First-principles data

With r²SCAN with HSE06 band edges, we obtain for praseodymium substituting for calcium in calcium magnesium disilicate diopside a number of unpaired electrons outside 4f shells in charge state +1 of 0.00 and a number of unpaired electrons outside 4f shells in charge state 0 of 1.
With r²SCAN shifted to the HSE06 gap+SOC, we obtain for orthorhombic CuBi₂KS₄ (Cmc2₁) an index of refraction along a at a wavelength of 589 nm of 3.98, a refractive index along the b axis at 589 nm of 3.83 and a refractive index along the c axis at 589 nm of 4.04.
With r²SCAN, we obtain for monoclinic SnFeZn₅Cd₂S₉ (Cm) a mass density of 4.37 g/cm3, a decomposition energy ΔE_d (compound minus competing phases) of 53 meV per atom and an E_coh of 3.23 eV atom⁻¹.
Calculations on monoclinic ordered Y₃SiTe₀.₅S₁.₅ (C2/m) with HSE06 yield a calculated band-gap energy (incl. SOC) of 0.00 eV.
With r²SCAN and r²SCAN+rVV10, we obtain for triclinic In₂ZnTeSe₃ (P1) (remark: signs depend on the cell's orientation) a r63^el of 3.80 pm/V, a r52^el of 3.84 pm/V, a r41^el of 3.82 pm/V, a r13^el of 0.40 pm/V, a r43^el of 0.39 pm/V and a r22^el of 0.36 pm/V.
Calculations on orthorhombic AgScSe₂O₆ (Pnma) with r²SCAN yield a shortest Se–O distance of 1.69 Å, a shortest Sc–O distance of 2.06 Å and a shortest Ag–O distance of 2.56 Å.
Calculations on orthorhombic ZnRbI₃ (Cmc2₁) with r²SCAN+rVV10 yield a number of electrons in occupied 4p states per Rb atom of 6.0, a DOS-weighted average of E − E_VBM over occupied Rb 4p states of -10.22 eV, a number of electrons in occupied 3d states per Zn atom of 10, a DOS-weighted average of E − E_VBM over occupied Zn 3d states of -6.06 eV, a number of electrons in occupied 5p states per I atom of 5.6 and a DOS-weighted average of E − E_VBM over occupied I 5p states of -1.28 eV.
With r²SCAN with HSE06 band edges, we obtain for Ga vacancy in GaAlO3 (R32) a ZPL position for electron capture by a center of charge -2 of 3.21 eV, a reorganization energy for electron capture by the q = -2 defect of 1.35 eV, an average phonon energy ⟨ħω⟩ for electron trapping at a defect of charge -2 of 72 meV, a lower limit on the Huang–Rhys factor for electron capture by a center of charge -2 of 18.7, a classical NMP barrier (e⁻ capture, initial charge state -2) of 0.64 eV and a PL peak position for radiative electron capture by the -2 charge state of 1.86 eV.
With QSGW with the vertex, we obtain for Sr2MgCdSb2Te (R3m) an E_g (QSGW with vertex corrections) of 1.69 eV and a minimum direct band gap from QSGW with vertex corrections of 1.69 eV.
Calculations on tetragonal Ga₂S₂Te (I4₁md) with HSE06 (remark: doubtful: the cell may not be fully relaxed) yield an electron effective mass of 0.42 m_0.
With r²SCAN, we obtain for tetragonal CuPt₄Ba₂Ge₃ (P4̄m2) a Ba-5d N(E_F) per eV per Ba atom of 0.48, a Pt-5d N(E_F) per eV per Pt atom of 0.36, a Cu-3d N(E_F) per eV per Cu atom of 0.15, a Ge-4s N(E_F) per eV per Ge atom of 0.052 and a Ge-4p N(E_F) per eV per Ge atom of 0.61.
With r²SCAN, we obtain for tetragonal RuMn₂Cr (P4/mmm) a net magnetization of 1.01 μB/atom.